Calculated properties

Rh2Si/Si(100), with interfacial Ca | r²SCAN | γ_int: 0.11 J/m²
WP2/Si(110) | r²SCAN | γ_int: 1.42 J/m²
MgRh/GaAs(100) | r²SCAN | γ_int: 0.36 J/m²
SrSi on Si(001), with segregated Ca | r²SCAN | γ_int: 0.25 J/m²
Ti3Ga/GaN(000-1) | r²SCAN | γ_int: -1.87 J/m²
Ti3Cu4/AlN(10-10) | r²SCAN | γ_int: 1.92 J/m²
Ti/GaN(000-1) | r²SCAN | γ_int: -5.62 J/m²
Zr2Co/3C-SiC(110) | r²SCAN | γ_int: 0.98 J/m²
Zr3Au/Cd2SeTe(110) | r²SCAN | γ_int: -0.16 J/m²
Sc5Pb3/Cd2SeTe(110) | r²SCAN | γ_int: -0.82 J/m²
VP/CdS(0001) | r²SCAN | γ_int: 0.42 J/m²
Nb3Ga/Ge(110) | r²SCAN | γ_int: 0.45 J/m²
PdH/AlSb(001) | r²SCAN | γ_int: -0.85 J/m²
AuIn2/AlP(110) | r²SCAN | γ_int: 0.97 J/m²
Ru2Si/Si(100), with interfacial H | r²SCAN | γ_int: 0.06 J/m²
Nb3In/Si(111) | r²SCAN | γ_int: -0.15 J/m²